First-principles data

At the r²SCAN level, tetragonal Sr₂Cu₂NiO₂Se₂ [#139] (remark: another spin order may be lower) shows a total magnetic moment of 1.03 μB/formula unit. According to r²SCAN, monoclinic Ba₄Ru₃PoO₁₂ [#12] has a magnetic moment of 0.00 μB/formula unit.